Simulation summary

tetragonal NbW (I41/amd)
functional: PET-OMAD-S (machine-learned potential)
volume of the conventional unit cell (Z = 8): 264.1 Å³

cubic Y4SbTe3 (Pm-3m)
functional: r²SCAN+rVV10
volume of the conventional unit cell (8 atoms): 232.2 Å³

La2RhTe (R-3m)
functional: r²SCAN+rVV10
volume of the conventional unit cell (hexagonal axes, Z = 3): 358.2 Å³

tetragonal Sr2ZrPbO6 (P4mm)
functional: DFT-PBE
volume of the conventional unit cell: 153.1 Å³
number of formula units Z: 1

tetragonal HfTa2Si2 (P4/mbm)
functional: mBEEF
volume of the conventional unit cell: 158.2 Å³
number of formula units Z: 2
volume per atom: 15.82 Å³

CaTiBr6 (R3)
functional: rev-vdW-DF2
volume of the conventional unit cell (hexagonal axes, Z = 3): 735.8 Å³

YB6 (Pm-3m)
functional: optB88-vdW
volume of the conventional unit cell (Z = 1): 68.50 Å³
volume per atom: 9.786 Å³

orthorhombic MgOsSe4 (Pna21)
functional: DFT-r2SCAN
volume of the conventional unit cell (24 atoms): 478.8 Å³

triclinic Y6NiBr10 (P-1)
functional: MACE-MPA-0 (machine-learned potential)
volume of the conventional unit cell: 559.9 Å³
number of formula units Z: 1

antiferrodistortive SrTiO3
functional: DFT-r2SCAN
volume of the conventional unit cell: 239.5 Å³
number of atoms in the cell: 20
volume per atom: 11.98 Å³

monoclinic Ga3AlAsN3 (Pm)
functional: DFT-HSE06
volume of the conventional unit cell: 109.6 Å³
number of formula units Z: 1

Co2PdSe4 (C2/m)
functional: DFT-PBEsol
volume of the conventional unit cell: 237.5 Å³
number of atoms in the cell: 14